First-principles data

crystal & symmetry & system & theory & result \\
\hline
YCl & C2/m, monoclinic & - & rVV10 & V/N 28.0 Å3/atom \\
NbS3 & P2_1/c, monoclinic & substitutional O impurity at the S site, Wyckoff position 4e (0.38, 0.16, 0.59), at the chemical potential limit most favorable to the defect & r2SCAN+rVV10 with HSE06 band edges & formation energy (charge +1, Fermi level at VBM) 0.91 eV; formation energy (charge 0, Fermi level at VBM) 1.36 eV; formation energy (charge -1, Fermi level at VBM) 2.28 eV; formation energy (charge -2, Fermi level at VBM) 3.50 eV \\